DFT results

RuCuSn (P4/nmm) was studied in HSE (remark: without LO-TO splitting), where its top optical phonon equals 235 cm-1.

VRuPtAu (No. 47) (-3% biaxial strain parallel to (100)) was studied in MACE-MPA-0 (machine-learned potential) (remark: without LO-TO splitting), where its top optical phonon equals 226 cm-1.